First-principles data

| Formula | Symmetry | Functional | Remark | Result |
|---|---|---|---|---|
| Ta2Mn | I4/mmm | r²SCAN+rVV10 | - | cell volume V (6 atoms) 92.20 Å³ |
| In3Al2P3Sb2 | R3m | GGA-PBEsol | - | conventional cell volume (hexagonal axes) 803.6 Å³; number of formula units Z 3 |
| W2Mo3C5 | P-6m2 | r²SCAN+rVV10 | - | conventional cell volume (10 atoms) 103.3 Å³ |
| YIr2In7 | I4/mmm | r²SCAN | - | unit cell volume 452.0 Å³; number of formula units Z 2; volume per atom 22.60 Å³ |
| Ti2Mo3 | C2/m | MACE-MPA-0 (machine-learned potential) | - | unit cell volume (Z = 2) 158.5 Å³ |
| Y3Cu2In4 | C2/m, No. 12 | r²SCAN | - | unit cell volume (18 atoms) 413.1 Å³; volume per atom 22.95 Å³ |
| Li2CdO2 | P-3m1, No. 164 | r²SCAN | - | volume of the conventional unit cell 50.50 Å³; number of atoms in the cell 5; volume per atom 10.10 Å³ |
| IrPt2NiSi4 | Pm, No. 6 | GGA-PBEsol | - | volume of the unit cell 111.8 Å³; number of atoms in the cell 8 |
| Ba2Cd3Ag | R-3m | N12 | - | volume of the conventional unit cell (hexagonal axes, 18 atoms) 522.4 Å³ |
| SrRuGa | P4/nmm | MS-B86bl | - | conventional cell volume 145.6 Å³; number of formula units Z 2 |
| RbTbSe2 | R-3m, No. 166 | r²SCAN+rVV10 | - | cell volume V (hexagonal axes) 363.2 Å³; number of atoms in the cell 12; volume per atom 30.27 Å³ |
| SrZnPoO5 | C2/c, No. 15 | r²SCAN | - | unit cell volume 471.0 Å³; number of formula units Z 4; volume per atom 14.72 Å³ |
| Hg5Se | C2/m, No. 12 | r²SCAN+rVV10 | - | unit cell volume (Z = 2) 300.8 Å³ |
| double perovskite Ba2YBiO6 | Fm-3m | HSE06 | - | volume of the conventional unit cell (Z = 4) 630.8 Å³; volume per atom 15.77 Å³ |
| SbTeI | C2/m | RPBE | it relaxed far from the starting structure | unit cell volume (12 atoms) 618.1 Å³ |
| Au2Zn2Al | Cmc2_1, No. 36 | GGA-PBEsol | - | unit cell volume (Z = 4) 315.8 Å³ |
| Zn3InAlS6 | R3m | HSE06+D3(BJ) | - | volume of the unit cell (hexagonal axes, 33 atoms) 650.2 Å³ |
| FeIr7 | P4/mmm | r²SCAN | - | unit cell volume (Z = 1) 111.7 Å³ |
| ordered Ge2.5Si0.5N4 | I-4, No. 82 | GGA-PBE | - | unit-cell volume (28 atoms) 319.1 Å³ |
| Zr2Sn3PtSe6Te6 | Cm | r²SCAN+D3(BJ) | - | unit cell volume (36 atoms) 998.3 Å³ |
| EuAg2Si2 | I4/mmm, No. 139 | r²SCAN | - | volume of the unit cell (10 atoms) 194.2 Å³ |
| Co4Ti3Ni | Im-3m, No. 229 | r²SCAN | - | unit cell volume 198.0 Å³; number of formula units Z 2; volume per atom 12.37 Å³ |
| LiCaGaF6 | P312, No. 149 | r²SCAN+D3(BJ)-ATM+SOC | - | conventional cell volume (Z = 1) 107.6 Å³ |
| Zn3MnVN4 | Cmc2_1, No. 36 | r²SCAN | - | unit cell volume 1704 Å³; number of formula units Z 16 |